DFT results

AgYSrS3 [C2/m] | r2SCAN meta-GGA | high-frequency dielectric constant ε_∞ 5.97 | ionic dielectric constant 10.8 | refractive index (RI) 2.44 | optical anisotropy Δn 0.041 | below-gap reflectance 0.176 | electronic polarizability α_e 20.8 Å³ per formula unit
Al5Bi3O12 [Ia-3d] | HSE06 hybrid DFT | theoretical minimum direct band gap 4.59 eV | theoretical fundamental gap including spin–orbit effects 3.81 eV | theoretical minimum direct band gap with spin-orbit coupling 3.98 eV